* InGaN2 in Pmc21: r²SCAN E_above_hull 33 meV per atom, cohesive energy (E_coh) 4.05 eV per atom, calculated density 6.61 g/cm^3
* K1 Rb2 S4 U1 in P2/m, #10: r²SCAN+rVV10 E_above_hull 25 meV per atom, cohesive energy (E_coh) 4.20 eV per atom, calculated density 4.03 g/cm^3, DFT+SOC formation energy -1.599 eV per atom
* InCmCl6 in C2: r²SCAN+rVV10 E_above_hull 68 meV per atom, cohesive energy (E_coh) 3.81 eV per atom, calculated density 4.14 g/cm^3, total magnetic moment 7 μB per formula unit, DFT+SOC formation energy -1.967 eV per atom
* Ba1 In1 Li1 O3 in P21/m, #11: r²SCAN E_above_hull 7 meV per atom, cohesive energy (E_coh) 4.65 eV per atom, calculated density 5.99 g/cm^3
* K4(Se2)(SeH)2 in C2/m: r²SCAN+rVV10 E_above_hull 35 meV per atom, cohesive energy (E_coh) 2.82 eV per atom, calculated density 2.82 g/cm^3
* Fr1 Sb2 in C2/m, #12: r²SCAN+rVV10 E_above_hull 0.0 meV per atom, calculated density 5.81 g/cm^3, DFT+SOC formation energy -0.415 eV per atom
* DMACuCl3 in C2/c, #15: r²SCAN+rVV10 E_above_hull 62 meV per atom, cohesive energy (E_coh) 3.60 eV per atom, calculated density 2.07 g/cm^3
* Br1 F3 Fr1 Sb1 in P-1, #2: r²SCAN E_above_hull 0.0 meV per atom, calculated density 5.14 g/cm^3, DFT+SOC formation energy -2.344 eV per atom
* Cs1 Fe1 O6 Ti2 in C2/c, #15: r²SCAN+U E_above_hull 89 meV per atom, calculated density 3.79 g/cm^3
* C12H9ClMnN8 in P-1, #2: r²SCAN+rVV10 E_above_hull 337 meV per atom, cohesive energy (E_coh) 4.99 eV per atom, calculated density 1.75 g/cm^3
* Cs1 Ga1 H3 in P-1, #2: r²SCAN E_above_hull 3 meV per atom, cohesive energy (E_coh) 2.40 eV per atom, calculated density 3.44 g/cm^3
* I2 Rb1 in I4/mmm, #139: r²SCAN+rVV10 E_above_hull 35 meV per atom, cohesive energy (E_coh) 2.38 eV per atom, calculated density 3.99 g/cm^3, DFT+SOC formation energy -1.127 eV per atom